| crystal | space group | method | result |
|---|---|---|---|
| Ag2Sc2S3Se | #5 | PET-OMAD-S (machine-learned potential) | volume of the unit cell 383.7 Å³; number of formula units Z 2; volume per atom 23.98 Å³ |
| CoAl3 | #12 | DFT-r2SCAN | cell volume V (Z = 8) 456.0 Å³ |
| SnSb4As3 | #160 | DFT-r2SCAN | unit cell volume (hexagonal axes, 24 atoms) 678.0 Å³ |
| Mg6SnSb | #38 | DFT-PBEsol | volume of the conventional unit cell 367.5 Å³; number of formula units Z 2; volume per atom 22.97 Å³ |
| Ca2MgS3 | #71 | DFT-PBEsol | conventional cell volume 249.6 Å³; number of atoms in the cell 12 |
| In3Al3SbP2As3 | #157 | DFT-r2SCAN | cell volume 307.6 Å³; number of formula units Z 1 |
| BiNbSe4 | P2/m | PBE+D3(BJ) | unit cell volume (6 atoms) 148.9 Å³; volume per atom 24.82 Å³ |
| CsScCdS3 | #63 | DFT-PBEsol | unit-cell volume (24 atoms) 619.3 Å³ |